Formula & Symmetry & Theory & Result \\
\hline
orthorhombic P4 Ru4 Zr3 & Immm & DFT-r2SCAN & Fermi-level DOS projected onto Zr 4d orbitals (per eV per Zr atom) 0.47; Fermi-level DOS projected onto Ru 4d orbitals (per eV per Ru atom) 0.58; Fermi-level DOS projected onto P 3p orbitals (per eV per P atom) 0.13 \\
tetragonal Cu1 Ga3 La1 & I4mm & DFT-r2SCAN & Fermi-level DOS projected onto La 5d orbitals (per eV per La atom) 0.51; Fermi-level DOS projected onto La 4f orbitals (per eV per La atom) 0.080; Fermi-level DOS projected onto Cu 3d orbitals (per eV per Cu atom) 0.082; Fermi-level DOS projected onto Ga 4s orbitals (per eV per Ga atom) 0.037; Fermi-level DOS projected onto Ga 4p orbitals (per eV per Ga atom) 0.22 \\
TiMnAl2 & Cmcm & DFT-r2SCAN & Fermi-level DOS projected onto Ti 3d orbitals (per eV per Ti atom) 0.63; Fermi-level DOS projected onto Mn 3d orbitals (per eV per Mn atom) 0.36; Fermi-level DOS projected onto Al 3p orbitals (per eV per Al atom) 0.077 \\
rhombohedral Ga4 Ir2 Mg1 Ru1 & R-3m & DFT-r2SCAN & Fermi-level DOS projected onto Ru 4d orbitals (per eV per Ru atom) 0.55; Fermi-level DOS projected onto Ir 5d orbitals (per eV per Ir atom) 0.29; Fermi-level DOS projected onto Ga 4s orbitals (per eV per Ga atom) 0.053; Fermi-level DOS projected onto Ga 4p orbitals (per eV per Ga atom) 0.13 \\